Li2Ti3Pd2CuIn3 (I-4m2), (112) surface
functional: r²SCAN
work function φ: 3.27 eV

orthorhombic Al12CoMn (Amm2), (100) slab, terminated by Al over 2 Al
functional: r²SCAN
work function φ: 4.02 eV

monoclinic GeTeSe (P2_1/m), (10-1) slab
functional: r2SCAN+rVV10
work function φ: 4.65 eV

cubic PbPd6Li (Fm-3m), (110) slab
functional: r²SCAN
work function φ: 4.40 eV

tetragonal RhFe2Cr (I4/mmm), (112) slab, terminated by RhFe2Cr over RhFe2Cr
functional: r²SCAN
work function φ: 4.73 eV

hexagonal Hf5As4 (P6_3/mcm), (10-12) slab
functional: r²SCAN
work function φ: 3.62 eV

rhombohedral Ga5Ba6O (R-3c), (0001) slab, terminated by Ga over 3 Ba
functional: r²SCAN
work function φ: 2.74 eV

orthorhombic ZnIr3Ca3 (Cmcm), (001) slab, terminated by CaIr over Ca
functional: r²SCAN
work function φ: 3.05 eV

D022 titanium trialuminide (I4/mmm), (101) slab, terminated by Al over Ti
functional: r²SCAN
work function φ: 4.41 eV

orthorhombic In6IrBa (Immm), (011) slab
functional: r²SCAN
work function φ: 2.76 eV

rhombohedral calcium iridate (R-3), (0001) slab, 9.7 Å thick film
functional: PBEsol+SOC
remark: doubtful
work function φ: 4.78 eV

trigonal Zn2IrSc3 (P-3m1), (10-12) slab
functional: r²SCAN
work function φ: 3.42 eV

tetragonal Au4Cu5 (I4/mmm), (301) slab
functional: r²SCAN
work function φ: 5.00 eV

hexagonal InMgDy (P-62m), (0001) slab, terminated by Dy3In over Mg3In2
functional: r²SCAN
work function φ: 3.55 eV

tetragonal Ru5TaSi4 (P4/mmm), (101) slab, 11.4 Å thick film
functional: PBEsol
work function φ: 4.65 eV

hexagonal Sc2SiBSe (P-6m2), (0001) slab
functional: r²SCAN
work function φ: 5.14 eV